Computed values

compound & space group & functional & volume [Å³ per atom] \\
\hline
W3Cu2Al4 & C2/m & EAM (force field) & 16.3 \\
Pb2BiNbO6 & P4/mmm & GGA-PBEsol & 15.0 \\